Computed values

Within r2SCAN, orthorhombic TmCoSi2 (No. 63) is found to have a phonon energy ħω below which 50% of the resistivity ρ(77 K) arises of 13 meV.

hexagonal ThRhSn (No. 189) was studied in r2SCAN, where its phonon energy ħω below which 50% of the resistivity ρ(77 K) arises equals 9.1 meV.

Within r2SCAN, cubic La3SnO (No. 221) is found to have a phonon energy ħω below which 50% of the resistivity ρ(77 K) arises of 9.6 meV.

Within r2SCAN, ZrAl3-type Pd3In (No. 139) is found to have a phonon energy ħω below which 50% of the resistivity ρ(77 K) arises of 12 meV.

Within r2SCAN, C40 HfSn2 is found to have a phonon energy ħω below which 50% of the resistivity ρ(77 K) arises of 11 meV.

Within r2SCAN, orthorhombic Y3SiTe2 (No. 71) is found to have a phonon energy ħω below which 50% of the resistivity ρ(77 K) arises of 12 meV.

hexagonal Zr5Sn3B (No. 193) was studied in PBEsol + spin-orbit coupling, where its phonon energy ħω below which 50% of the resistivity ρ(77 K) arises equals 12 meV.

Within r2SCAN, Ta4Nb4Ru (I4/mmm) is found to have a phonon energy ħω below which 50% of the resistivity ρ(77 K) arises of 15 meV.

Sr2PdPt3Al4 (P-4m2) was studied in r2SCAN, where its phonon energy ħω below which 50% of the resistivity ρ(77 K) arises equals 7.8 meV.

Ti4WIr3 (I4/mmm) was studied in r2SCAN, where its phonon energy ħω below which 50% of the resistivity ρ(77 K) arises equals 12 meV.

C16 Zr2Ni was studied in r2SCAN, where its phonon energy ħω below which 50% of the resistivity ρ(77 K) arises equals 12 meV.

Within r2SCAN, tetragonal LaOsSi3 (No. 107) is found to have a phonon energy ħω below which 50% of the resistivity ρ(77 K) arises of 15 meV.